DFT results

At the r²SCAN level, orthorhombic PdAlGe in Amm2 shows an atomic volume of 16.3 Å^3/atom.
At the r²SCAN level, monoclinic BaCaAg2AsP in C2/m shows an atomic volume of 24.1 Å^3/atom.
At the r2SCAN+rVV10 level, AgZrBr6 in C2/m shows an atomic volume of 29.8 Å^3/atom.
At the r²SCAN level, hexagonal Ti4AuC2Sb in P-6m2 shows an atomic volume of 14.4 Å^3/atom.
According to r2SCAN+rVV10, trigonal CsYCdCl6 in P312 has an atomic volume of 34.3 Å^3/atom.
According to HSEsol, Tl2SeBr2Cl4 in I4/m has an atomic volume of 27.6 Å^3/atom.
According to r²SCAN, trigonal Ca9Pd in P-3m1 has an atomic volume of 40.1 Å^3/atom.
At the r²SCAN level, orthorhombic Ti2VGa in Ama2 shows an atomic volume of 15.5 Å^3/atom.
At the rVV10 level, tetragonal TaF4 in I4/mmm (remark: doubtful: it relaxed to a cell whose proportions differ from the given one's by over 8%) shows an atomic volume of 13.2 Å^3/atom.
At the r²SCAN level, orthorhombic Na2CaPbF8 in Pmmm shows an atomic volume of 13.1 Å^3/atom.
According to r2SCAN+rVV10, orthorhombic SrLaCuTe3 in Cmcm has an atomic volume of 31.6 Å^3/atom.
At the r2SCAN+rVV10 level, triclinic InNbS4 in P1 (spin-unpolarized) shows an atomic volume of 22.1 Å^3/atom.
At the BEEF-vdW level, Ga2AlAs3 in I-4m2 shows an atomic volume of 24.0 Å^3/atom.
According to r2SCAN+rVV10, monoclinic Sr6As2PCl3 in C2/m has an atomic volume of 30.2 Å^3/atom.
At the GAM level, Ti2PtAl3 in P63/mmc shows an atomic volume of 15.5 Å^3/atom.
At the HSE level, triclinic BaGa2GeS6 in P1 shows an atomic volume of 23.9 Å^3/atom.
At the PET-OMAD-S (machine-learned potential) level, tetragonal AlBN2 in P-4m2 (at 2 GPa) shows an atomic volume of 8.0 Å^3/atom.
According to r2SCAN+rVV10, orthorhombic SrYAgTe3 in Pnma has an atomic volume of 31.1 Å^3/atom.
According to r²SCAN, Ta4Nb3Ni6 in R-3m has an atomic volume of 14.3 Å^3/atom.
At the GGA-PBEsol level, triclinic Sc4In3GaO12 in P-1 shows an atomic volume of 11.4 Å^3/atom.
At the r²SCAN level, orthorhombic Ni2AuAl in Pmmn shows an atomic volume of 12.8 Å^3/atom.
At the r2SCAN+rVV10 level, orthorhombic Sr2SiS4 in Pnma shows an atomic volume of 27.6 Å^3/atom.
According to HSE, monoclinic MgH4O2BrCl in Cm has an atomic volume of 15.2 Å^3/atom.
According to r²SCAN, tetragonal Ta2ZnGa2Al3 in P-4m2 has an atomic volume of 15.6 Å^3/atom.
At the r²SCAN level, trigonal Sr2Au7Ga12 in P-3 shows an atomic volume of 19.6 Å^3/atom.
According to GGA-PBEsol, orthorhombic InGa4N2As3 in Imm2 has an atomic volume of 18.3 Å^3/atom.
According to r2SCAN+rVV10, rhombohedral Bi2AuTe4 in R-3m has an atomic volume of 30.8 Å^3/atom.
According to r2SCAN+rVV10, tetragonal Ba2S3 in I41md has an atomic volume of 28.5 Å^3/atom.
At the r2SCAN+rVV10 level, cubic Rb2CdGeCl6 in Fm-3m shows an atomic volume of 28.0 Å^3/atom.
According to r²SCAN, orthorhombic Ca4HfAs4 in P212121 has an atomic volume of 25.7 Å^3/atom.
At the HSE level, Li2Zr12O25 in P1 shows an atomic volume of 15.4 Å^3/atom.
At the r²SCAN level, trigonal Rb3OsBr2F6 in P-3m1 shows an atomic volume of 24.1 Å^3/atom.